Simulation summary

1. triclinic Nb2O2IBr3 (space group P1, No. 1): r²SCAN+D3(BJ)-ATM (remark: doubtful) mean electron mass 0.92 m_e
2. orthorhombic LaOsRhB2 (space group F222, No. 22): r²SCAN nearest neighbours (Os–B) 2.07 Å, nearest neighbours (Rh–B) 2.14 Å, nearest neighbours (La–B) 2.91 Å, nearest neighbours (La–Rh) 3.06 Å
3. orthorhombic Ti2Zn (space group Cmcm, No. 63): r²SCAN log moment slope with log volume 3.95, hydrostatic bulk modulus 109 GPa
4. monoclinic NaHgAlCl6 (space group C2, No. 5): HSE06 theoretical band gap 4.85 eV
5. orthorhombic CsCuNiF5 (space group Imma, No. 74): r²SCAN+U electrons per atom (filled shells, Cs 5p) 6.0, band centre from the valence band top (filled shells, Cs 5p) -5.51 eV, electrons per atom (filled shells, Cu 3d) 9.1, band centre from the valence band top (filled shells, Cu 3d) -3.49 eV, electrons per atom (filled shells, Ni 3d) 8.1, band centre from the valence band top (filled shells, Ni 3d) -1.66 eV
6. La3SiTe2 (space group Immm): r²SCAN+rVV10 absorption of a small sphere in water (400 to 700 nm) 13 μm²/μm³, absorption of a small sphere in water (700 to 1350 nm) 7.1 μm²/μm³
7. Ti4AuSnN2 (space group P-6m2): r²SCAN electrons per atom (filled shells, Sn 5p) 2.8, band centre from the Fermi level (filled shells, Sn 5p) -4.21 eV, electrons per atom (filled shells, N 2p) 4.1, band centre from the Fermi level (filled shells, N 2p) -5.68 eV
8. indium monoselenide monolayer/1T-TaS2 interface: r²SCAN+rVV10 with HSE06 band edges (remark: this method failed a lab check: a barrier's change between two contacts, against spectra) electron barrier 1.047 eV, hole barrier 1.365 eV
9. Mg2SiSe4 (space group Pnma): r²SCAN with HSE06 band edges p type limit above valence band -0.07 eV, n type limit below conduction band 0.85 eV
10. NiO2 (nickel dioxide), atomically thin sheet, bilayer, 180° twist, O on top of O: LDA electron affinity 7.12 eV
11. tetragonal Ti2VCu (space group P42/mmc, No. 131), at the lattice parameters of Ti2VAu: PET-MAD-S 1.6 (machine-learned potential) (remark: without LO-TO splitting) top optical phonon 292 cm-1
12. monoclinic C18H10Br2N2O4 (space group P21/c, No. 14): r²SCAN+rVV10 mean Bader basin volume (C) 9.5 Å³, mean Bader basin volume (H) 5.6 Å³, mean Bader basin volume (O) 17.9 Å³, mean Bader basin volume (N) 12.7 Å³, mean Bader basin volume (Br) 37.1 Å³